{"formula": "zinc-blende GaSb", "xc": "DFT-PBEsol", "unit cell volume (Z = 4) [Å³]": 232.6}
{"formula": "NaCuO", "sg": "I4/mmm, tetragonal", "xc": "MACE-MPA-0+D3(BJ) (machine-learned potential)", "volume of the unit cell [Å³]": 358.1, "number of formula units Z": 8, "volume per atom [Å³]": 14.92}
{"formula": "Mn4CuAgGa2", "sg": "Pm, monoclinic", "xc": "hybrid DFT (HSE06)", "remark": "doubtful: the run may have ended in a false, metastable or unconverged electronic or spin state", "cell volume [Å³]": 101.5, "number of formula units Z": 1}
{"formula": "ScAlO3", "sg": "P63cm, hexagonal", "xc": "DFT (r2SCAN)", "cell volume V (Z = 6) [Å³]": 307.2}
{"formula": "SrSnF6", "sg": "P312, trigonal", "xc": "GAM", "volume of the unit cell [Å³]": 143.3, "number of formula units Z": 1}
{"formula": "Lu2Si2O7", "sg": "C2/m, monoclinic", "xc": "MACE-MPA-0 (machine-learned potential)", "volume of the unit cell (22 atoms) [Å³]": 280.1, "volume per atom [Å³]": 12.73}
{"formula": "Hf2Rh2Zn", "sg": "Immm", "xc": "vdW-DF-cx", "volume of the unit cell (Z = 2) [Å³]": 170.1}
{"formula": "Ba2ZrHfO6", "sg": "P4/mmm, tetragonal", "xc": "MACE-MPA-0 (machine-learned potential)", "cell volume [Å³]": 151.5, "number of formula units Z": 1}
{"formula": "Rb2NaCaF6", "sg": "Fm-3m, cubic", "xc": "DFT-PBEsol", "conventional cell volume [Å³]": 695.7, "number of formula units Z": 4, "volume per atom [Å³]": 17.39}
{"formula": "AlBAs2", "sg": "P-4m2, tetragonal", "xc": "DFT (LDA)", "cell volume V [Å³]": 70.81, "number of atoms in the cell": 4}
{"formula": "ilmenite-type MgSnO3", "sg": "R-3", "xc": "DFT (LDA)", "unit cell volume (hexagonal axes) [Å³]": 330.5, "number of formula units Z": 6}
{"formula": "Na2W4O13", "sg": "C2/m, monoclinic", "xc": "DFT (r2SCAN)", "unit cell volume (Z = 2) [Å³]": 522.1, "volume per atom [Å³]": 13.74}
{"formula": "LiMgMnIn13GaAs16", "sg": "P1, triclinic", "xc": "r²SCAN+rVV10", "unit-cell volume (33 atoms) [Å³]": 878.8}
{"formula": "Ti2AlB6", "sg": "P6/mmm, hexagonal", "xc": "r²SCAN+rVV10", "volume of the unit cell [Å³]": 75.69, "number of atoms in the cell": 9}
{"formula": "Sn3PbSe4", "sg": "Pm-3m, cubic", "xc": "DFT-PBEsol", "conventional cell volume (8 atoms) [Å³]": 214.3, "volume per atom [Å³]": 26.79}
{"formula": "ZrV2W3", "sg": "Cmmm", "xc": "DFT (LDA)", "volume of the conventional unit cell (Z = 2) [Å³]": 182.4, "volume per atom [Å³]": 15.20}
{"formula": "Ir2CdAl", "sg": "Cmmm, orthorhombic", "xc": "hybrid DFT (HSE06)", "volume of the conventional unit cell [Å³]": 119.1, "number of atoms in the cell": 8}
{"formula": "Zn4Al", "sg": "R-3m, rhombohedral", "xc": "MACE-MPA-0 (machine-learned potential)", "cell volume (hexagonal axes, Z = 3) [Å³]": 232.3}
{"formula": "NbMo4Co", "sg": "F-43m, cubic", "xc": "GAM", "remark": "not the ground state; doubtful", "unit cell volume [Å³]": 395.7, "number of formula units Z": 4, "volume per atom [Å³]": 16.49}
{"formula": "TiGeSe4", "sg": "Cmc21", "xc": "r²SCAN+rVV10", "conventional cell volume [Å³]": 549.6, "number of formula units Z": 4}
{"formula": "CuAl5", "sg": "P4/mmm, tetragonal", "xc": "PET-MAD-S 1.6 (machine-learned potential)", "conventional cell volume (6 atoms) [Å³]": 89.80}
{"formula": "TiMoCo6", "sg": "P-6m2, hexagonal", "xc": "DFT (r2SCAN)", "volume of the unit cell (8 atoms) [Å³]": 89.13}
{"formula": "Ba4CdSi6", "sg": "P-6m2, hexagonal", "xc": "DFT-PBE", "cell volume V (Z = 1) [Å³]": 320.0, "volume per atom [Å³]": 29.09}
{"formula": "Sr2MnO2F2", "sg": "I4/mmm", "xc": "DFT-PBEsol", "remark": "not the ground state", "unit cell volume [Å³]": 199.0, "number of atoms in the cell": 14}
{"formula": "Cs2Sb", "sg": "Pnma, orthorhombic", "xc": "DFT (LDA)", "unit cell volume [Å³]": 1044, "number of formula units Z": 8}
{"formula": "Fr2Li3I5", "sg": "C2/m, monoclinic", "xc": "PET-MAD-S 1.6+D3(BJ) (machine-learned potential)", "unit cell volume (Z = 2) [Å³]": 779.3}
{"formula": "Li2CrHO2", "sg": "Immm, orthorhombic", "xc": "DFT (r2SCAN)", "conventional cell volume (Z = 2) [Å³]": 98.28}
{"formula": "NdNi2O4", "sg": "I41/a, tetragonal", "xc": "DFT-PBE", "unit cell volume (Z = 4) [Å³]": 322.0}
{"formula": "Sc6ZnHgN2", "sg": "R32, rhombohedral", "xc": "DFT-PBEsol", "unit cell volume (hexagonal axes, 30 atoms) [Å³]": 499.6}
{"formula": "NaLi3Zn2Ge2Se8", "sg": "P1, triclinic", "xc": "DFT-PBEsol", "unit cell volume [Å³]": 383.8, "number of atoms in the cell": 16}
{"formula": "MgZnSe2", "sg": "I-42d", "xc": "DFT (r2SCAN)", "cell volume (16 atoms) [Å³]": 391.0}
{"formula": "DyRbSe2", "sg": "R-3m, rhombohedral", "xc": "DFT-PBEsol", "cell volume V (hexagonal axes, 12 atoms) [Å³]": 355.8}